- ScRhFeCd in I-4m2: HSE (remark: doubtful: it relaxed to a cell whose proportions differ from the given one's by over 8%) unit cell volume 134.4 Å³, number of atoms in the cell 8
- V3ZnCu in I4mm: MS-B86bl cell volume (10 atoms) 130.7 Å³
- ZnMnSnO4 in P4_122: r²SCAN+U volume of the unit cell 335.7 Å³, number of atoms in the cell 28, volume per atom 11.99 Å³
- La5SbTe3I in I4mm: r²SCAN+rVV10 unit-cell volume 677.6 Å³, number of atoms in the cell 20
- TiAuGa2 in P4/mmm: GGA-PBEsol unit cell volume 62.46 Å³, number of atoms in the cell 4
- Ti4N5 in I4/m: r²SCAN unit cell volume (Z = 2) 183.1 Å³
- Sn2ZrTiO6 in Amm2: GGA-PBE unit cell volume 283.3 Å³, number of formula units Z 2
- hexagonal close-packed Pd: GGA-PBE cell volume (2 atoms) 31.11 Å³
- LiAgIn2Se3S in P1: GGA-PBEsol unit cell volume (Z = 1) 204.9 Å³
- 211 MAX phase Ti2AlC: PET-OMat-S (machine-learned potential) unit-cell volume 112.0 Å³, number of atoms in the cell 8
- NiPt2PdSi4 in Pm: PET-OMat-S (machine-learned potential) unit-cell volume 115.8 Å³, number of atoms in the cell 8, volume per atom 14.48 Å³
- ZrSe2 in Fm-3m: MACE-MPA-0 (machine-learned potential) volume of the conventional unit cell (12 atoms) 285.9 Å³
- AgAlSe2 in P42/m: r²SCAN conventional cell volume 239.2 Å³, number of atoms in the cell 8
- HfTi2V2N5 in I4/mmm: PET-OMat-S (machine-learned potential) cell volume V (Z = 2) 196.9 Å³
- LuAl3O6 in R3: GGA-PBE conventional cell volume (hexagonal axes) 294.6 Å³, number of formula units Z 3
- WMoIrNi in Pmmm: GGA-PBEsol unit cell volume 55.11 Å³, number of formula units Z 1, volume per atom 13.78 Å³
- Ca4Tb2Pb2CO in P4/mmm: r²SCAN conventional cell volume (Z = 1) 234.4 Å³
- In2GaAlSb2AsP in Cm: vdW-DF conventional cell volume 492.0 Å³, number of formula units Z 2
- CsRbLi2BrCl3 in Cm: PET-OMat-S (machine-learned potential) volume of the unit cell (16 atoms) 490.2 Å³, volume per atom 30.64 Å³
- TiO2(B) in C2/m: MACE-MPA-0 (machine-learned potential) unit cell volume 295.3 Å³, number of formula units Z 8, volume per atom 12.31 Å³
- NaTlS2 in P63/mmc: r²SCAN unit cell volume (8 atoms) 181.8 Å³
- Hg2STe in P3m1: r²SCAN unit-cell volume 122.7 Å³, number of atoms in the cell 4
- CuGaGe2As4 in Pmn2_1: r²SCAN unit-cell volume 353.8 Å³, number of formula units Z 2
- Ti2CuAl in Pmmm: EAM (force field) (remark: doubtful: it relaxed to a cell whose proportions differ from the given one's by over 8%) unit cell volume 129.1 Å³, number of formula units Z 2